First-principles data

At the DFT-r2SCAN level, spinel MgRh<sub>2</sub>O<sub>4</sub> [Fd-3m] shows a strongest Raman line of 473 cm-1, a strongest Raman line percent of area of 45, a strongest Raman line efficiency of 650 ×10⁻⁹ per cm per sr, a total Raman efficiency of 1500 ×10⁻⁹ per cm per sr and a mean electronic permittivity of 6.06. At the r²SCAN+rVV10 and r²SCAN level, K<sub>4</sub>Ru<sub>2</sub>OCl<sub>10</sub> [I4/mmm] shows a strongest Raman line of 294 cm-1, a strongest Raman line percent of area of 29, a strongest Raman line efficiency of 3600 ×10⁻⁹ per cm per sr, a total Raman efficiency of 12000 ×10⁻⁹ per cm per sr and a mean electronic permittivity of 3.92. At the DFT-r2SCAN level, Li6AsS5I [Cc] shows a strongest Raman line of 385 cm-1, a strongest Raman line percent of area of 50, a strongest Raman line efficiency of 1300 ×10⁻⁹ per cm per sr, a total Raman efficiency of 2600 ×10⁻⁹ per cm per sr and a mean electronic permittivity of 3.98. According to r²SCAN+rVV10 and r²SCAN, MgCd2ZnTe4 [I-4] has a strongest Raman line of 57 cm-1, a strongest Raman line percent of area of 35, a strongest Raman line efficiency of 290 ×10⁻⁹ per cm per sr, a total Raman efficiency of 830 ×10⁻⁹ per cm per sr and a mean electronic permittivity of 6.80. According to DFT-r2SCAN, LiSiON [Pca21] has a strongest Raman line of 404 cm-1, a strongest Raman line percent of area of 24, a strongest Raman line efficiency of 25 ×10⁻⁹ per cm per sr, a total Raman efficiency of 100 ×10⁻⁹ per cm per sr and a mean electronic permittivity of 3.18. At the DFT-r2SCAN level, ordered CuIn<sub>0.5</sub>Ga<sub>0.5</sub>S<sub>2</sub> [I-4] shows a strongest Raman line of 299 cm-1, a strongest Raman line percent of area of 68, a strongest Raman line efficiency of 14000 ×10⁻⁹ per cm per sr, a total Raman efficiency of 21000 ×10⁻⁹ per cm per sr and a mean electronic permittivity of 7.88. According to DFT-r2SCAN, manganese aluminum silicide (MnAlSi) [Pnma] has a strongest Raman line of 519 cm-1, a strongest Raman line percent of area of 59, a strongest Raman line efficiency of 3500 ×10⁻⁹ per cm per sr, a total Raman efficiency of 6000 ×10⁻⁹ per cm per sr and a mean electronic permittivity of 19.30. At the DFT-r2SCAN level, CaMo2O7 [P21] shows a strongest Raman line of 969 cm-1, a strongest Raman line percent of area of 14, a strongest Raman line efficiency of 88 ×10⁻⁹ per cm per sr, a total Raman efficiency of 620 ×10⁻⁹ per cm per sr and a mean electronic permittivity of 2.78. According to DFT-r2SCAN, strontium aluminum oxide (SrAl<sub>4</sub>O<sub>7</sub>) [Pmn2<sub>1</sub>] has a strongest Raman line of 414 cm-1, a strongest Raman line percent of area of 14, a strongest Raman line efficiency of 13 ×10⁻⁹ per cm per sr, a total Raman efficiency of 96 ×10⁻⁹ per cm per sr and a mean electronic permittivity of 2.67. According to DFT-r2SCAN, CdGa4As4S [R3m] has a strongest Raman line of 265 cm-1, a strongest Raman line percent of area of 30, a strongest Raman line efficiency of 2000 ×10⁻⁹ per cm per sr, a total Raman efficiency of 6700 ×10⁻⁹ per cm per sr and a mean electronic permittivity of 10.33. At the r²SCAN+rVV10 and r²SCAN level, barium gallium selenide (BaGa<sub>4</sub>Se<sub>7</sub>) [Pc] shows a strongest Raman line of 181 cm-1, a strongest Raman line percent of area of 27, a strongest Raman line efficiency of 1800 ×10⁻⁹ per cm per sr, a total Raman efficiency of 6700 ×10⁻⁹ per cm per sr and a mean electronic permittivity of 6.36. At the DFT-r2SCAN level, α-Be<sub>3</sub>N<sub>2</sub> shows a strongest Raman line of 662 cm-1, a strongest Raman line percent of area of 31, a strongest Raman line efficiency of 25 ×10⁻⁹ per cm per sr, a total Raman efficiency of 80 ×10⁻⁹ per cm per sr and a mean electronic permittivity of 4.31.